DFT results

DFT-PBEsol gives Chevrel-phase SnMo6Se8 an energy of formation of -0.52 eV per atom.
r²SCAN+D3(BJ) predicts that Y4N2STe2 (space group C2/m, No. 12) (remark: doubtful: it includes the strain energy of another functional's geometry) has an energy of formation of -2.02 eV per atom.